First-principles data

[DFT-r2SCAN] RbBaIrH6 in R-3m: unit-cell volume (hexagonal axes) = 833.8 Å³, number of formula units Z = 6, volume per atom = 15.44 Å³
[GFN1-xTB (tight binding)] CuAu-ordered InGaP2 in P-4m2: unit-cell volume = 96.24 Å³, number of formula units Z = 1
[DFT-r2SCAN] In4Ga in P-1: unit-cell volume = 247.7 Å³, number of atoms in the cell = 10
[DFT-PBEsol] GeHfN4Sn2 in Cm: unit-cell volume = 242.8 Å³, number of atoms in the cell = 16
[DFT-PBEsol] Li2NbO3 in C2/m: unit-cell volume = 226.7 Å³, number of formula units Z = 4, volume per atom = 9.447 Å³
[DFT-r2SCAN] As6Mo2SnSr in P-1: unit-cell volume (40 atoms) = 926.8 Å³, volume per atom = 23.17 Å³
[rev-vdW-DF2] AlGeTe3 in P-31m: unit-cell volume = 307.1 Å³, number of formula units Z = 2
[r2SCAN+rVV10] B2NSb in P-6m2: unit-cell volume = 62.49 Å³, number of formula units Z = 1
[Stillinger-Weber (force field)] CdZn4Se4Te in R3m: unit-cell volume (hexagonal axes, 30 atoms) = 743.0 Å³
[GFN1-xTB (tight binding)] Ge3Si in P3m1: unit-cell volume = 189.0 Å³, number of atoms in the cell = 8, volume per atom = 23.63 Å³
[r2SCAN+rVV10] BiPt2Sb in P-6m2: unit-cell volume = 86.80 Å³, number of formula units Z = 1
[AM05] monoclinic CuF2 in P21/c: unit-cell volume (6 atoms) = 70.86 Å³
[DFT-r2SCAN] P3SSc4 in Pm-3m: unit-cell volume (8 atoms) = 148.3 Å³
[GFN1-xTB (tight binding)] CoNiSi2 in Pmn21: unit-cell volume = 102.7 Å³, number of formula units Z = 2
[DFT-r2SCAN] AlN6Sc2Y3 in P2/m: unit-cell volume = 151.0 Å³, number of atoms in the cell = 12, volume per atom = 12.58 Å³
[PET-OMat-S (machine-learned potential)] CePtSn in Pnma: unit-cell volume (12 atoms) = 278.2 Å³
[DFT-PBEsol] Mg3ZnSi2O8 in R-3m: unit-cell volume (hexagonal axes) = 400.8 Å³, number of formula units Z = 3
[DFT-r2SCAN] Co5Mn2Sn in Cmmm: unit-cell volume (16 atoms) = 200.6 Å³
[DFT-r2SCAN] KO8P2Sb in R-3: unit-cell volume (hexagonal axes) = 503.6 Å³, number of formula units Z = 3
[PET-OMat-S (machine-learned potential)] In3Mg3PtRh2 in P-62m: unit-cell volume (9 atoms) = 165.1 Å³
[SOGGA] As2Cd3HgP2Sb4 in Cm: unit-cell volume = 552.1 Å³, number of formula units Z = 2, volume per atom = 23.00 Å³
[r2SCAN+rVV10] Cl2OPd2 in I41/amd: unit-cell volume = 392.0 Å³, number of formula units Z = 4, volume per atom = 19.60 Å³
[DFT-r2SCAN] AlAsInSb in P3m1: unit-cell volume (4 atoms) = 115.0 Å³
[r2SCAN+U] AgTaF6 in R-3: unit-cell volume (hexagonal axes) = 388.6 Å³, number of atoms in the cell = 24